Calculated properties

compound	symmetry	case	functional	result
YTe2 (yttrium telluride)	P4/nmm	start: r²SCAN	G0W0 from r²SCAN	G0W0 electron lifetime at 2 eV 30.1 fs; inelastic mean free path of electrons at 2 eV from one-shot GW 10.5 nm; inelastic lifetime τ of 2 eV holes in the G0W0 approximation 21.3 fs; inelastic scattering length of holes at 2 eV in the G0W0 approximation 9.8 nm; inelastic mean free path of electrons at 5 eV from one-shot GW 1.8 nm
Ca2ZnN (calcium zinc nitride)	Cmcm	-	G0W0 from r²SCAN	G0W0 electron lifetime at 2 eV 5.2 fs; inelastic mean free path of electrons at 2 eV from one-shot GW 2.0 nm; inelastic mean free path of electrons at 5 eV from one-shot GW 0.6 nm; inelastic lifetime τ of 2 eV holes in the G0W0 approximation 3.2 fs; inelastic scattering length of holes at 2 eV in the G0W0 approximation 0.65 nm
La4Ga3Ge (lanthanum gallium germanide)	Pmm2	-	G0W0 from r²SCAN	G0W0 electron lifetime at 2 eV 9.2 fs; inelastic mean free path of electrons at 2 eV from one-shot GW 0.9 nm; inelastic mean free path of electrons at 5 eV from one-shot GW 0.3 nm; inelastic lifetime τ of 2 eV holes in the G0W0 approximation 2.7 fs; inelastic scattering length of holes at 2 eV in the G0W0 approximation 0.81 nm
intermetallic CuAuHg	F-43m	-	G0W0 from r²SCAN	G0W0 electron lifetime at 2 eV 12.8 fs; inelastic mean free path of electrons at 2 eV from one-shot GW 19.6 nm; inelastic mean free path of electrons at 5 eV from one-shot GW 3.9 nm; inelastic lifetime τ of 2 eV holes in the G0W0 approximation 20.4 fs; inelastic scattering length of holes at 2 eV in the G0W0 approximation 2.8 nm